Computed values

Co3Ag3Cu3In2Pd [P3m1] was studied in PBEsol, where its cell volume V equals 189.0 Å³ and its number of atoms in the cell equals 12.

Within SevenNet-l3i5 (machine-learned potential), Ac₂SeSCl₂ [P-4m2] is found to have a cell volume V of 188.2 Å³ and a number of formula units Z of 1.

Within HSE06, ScSbTi₄O₁₁ [Cm] is found to have a cell volume V (Z = 2) of 405.2 Å³.

Ta₃Mo₃Sb₂ (tantalum molybdenum antimonide) [R32] was studied in r2SCAN, where its cell volume V (hexagonal axes) equals 414.9 Å³ and its number of atoms in the cell equals 24.

Zr3V2N5 [Immm] was studied in r2SCAN, where its cell volume V equals 223.7 Å³ and its number of atoms in the cell equals 20.

Within PBEsol, Pb3SeTe2 [Immm] is found to have a cell volume V of 380.7 Å³ and a number of formula units Z of 2.

Within PBEsol, LaAgGa6 [P4/mmm] is found to have a cell volume V (8 atoms) of 154.6 Å³.

Within r²SCAN+rVV10, Ba₂Sr₂BiSbTe [P2₁2₁2₁] is found to have a cell volume V (28 atoms) of 1083 Å³ and a volume per atom of 38.67 Å³.

Within LDA, SnS [P63/mmc] is found to have a cell volume V (Z = 2) of 93.79 Å³.

Within r2SCAN, Na2BiRuO6 [R-3] is found to have a cell volume V (hexagonal axes) of 793.8 Å³ and a number of atoms in the cell of 60.

Hf₃Se₄Te₂ [C2/m] was studied in HSE06+D3(BJ), where its cell volume V (18 atoms) equals 458.8 Å³.

Within SevenNet-0 (machine-learned potential), VNb₆In intermetallic [Pm-3] is found to have a cell volume V (8 atoms) of 146.3 Å³ and a volume per atom of 18.29 Å³.